At the DFT (r2SCAN) level, the Ir-Zn-Sn compound Ir6Zn5Sn (space group Immm, No. 71) shows a calculated energy band gap of 0.00 eV. According to HSE06 + SOC, electrons in Lu2O2S (space group P-3m1) has a maximum power factor divided by relaxation time at 300 K with a Seebeck coefficient magnitude of at least 100 μV/K of 7.7 ×10¹⁰ W/(m K² s). According to DFT (r2SCAN), the Mössbauer signal from 119Sn nuclei in BaSn2BrF5 (space group P4/nmm, No. 129) has a site-averaged isomer shift δ_IS (CaSnO3 or SnO2 reference) of 4.05 mm/s. At the r2SCAN + SOC level, electrons in ottemannite Sn2S3 (space group Pnma) (remark: The undoped crystal's own electrons and holes change the coefficient by 10 μV/K or more up to 10¹⁹ per cm³ at 900 K, and the second set's often at heavier doping and lower temperature too. Those values hang on the gap, and on giving electrons and holes the same relaxation time. r2SCAN usually makes a gap too narrow. HSE06 gives these bands a gap of 1.23 eV) shows a maximum power factor per unit relaxation time (PF/τ) at 300 K of 23 ×10¹⁰ W/(m K² s), a maximum power factor per unit relaxation time (PF/τ) at 600 K of 43 ×10¹⁰ W/(m K² s) and a maximum power factor per unit relaxation time (PF/τ) at 900 K of 55 ×10¹⁰ W/(m K² s). According to hybrid DFT (HSE06), the point defect Sc_Li (site 1 of 2) in hexagonal lithium peroxide (space group P6_3/mmc, No. 194) (1 out of 16) has a unit cell dimension a of 3.120 Å, a lattice constant c of 8.139 Å, an average bond length at the dopant site (6 nearest neighbors) of 2.120 Å and an atomic volume change ΔΩ/Ω_0 of 6.761 %. At the r2SCAN+rVV10 level, P-6m2 TaN(10-10) on R3m InGaZnO4(11-20) (remark: this method failed a lab check: work of separation) shows an ideal work of separation of 0.858 J/m². At the DFT-PBEsol level, Ni2GaO4 (space group Fd-3m) shows a shear modulus μ of 59 GPa and an elastic modulus of 162 GPa. At the DFT-PBEsol level, the lead ruthenium oxide PbRu2O6 (space group P-31m, No. 162) shows a min. optical phonon freq. at Γ (imag. as negative) of 58.59 cm-1. According to DFT (r2SCAN), the palladium gold antimonide Pd12Au3Sb (space group Im-3m, No. 229) has a calculated energy band gap of 0.00 eV. According to r2SCAN+rVV10, the lanthanum zirconium telluride La2ZrTe5 (space group Pnma, No. 62) has an electron DOS effective mass of 0.86 m0, a N_c at 300 K of 2e+19 per cm³, an energy of the next conduction band above the lowest one of 0.13 eV, a hole effective mass m_h* of 0.41 m0, a valence-band density-of-states effective mass of 0.41 m0 and an effective density of states at the valence band edge at 300 K of 6.6e+18 per cm³. At the DFT (r2SCAN) level, the Mössbauer signal from 99Ru nuclei in barium neptunium ruthenium oxide Ba2NpRuO6 (space group Fm-3m, No. 225) shows a Ru isomer shift relative to Ru metal of -0.35 mm/s and a Ru quadrupole interaction eQV_zz of 0.00 mm/s. According to DFT (r2SCAN), the lithium mercury zinc fluoride LiHgZn2F8 (space group Cmmm, No. 65) has a conduction-band effective mass of 19.00 m0.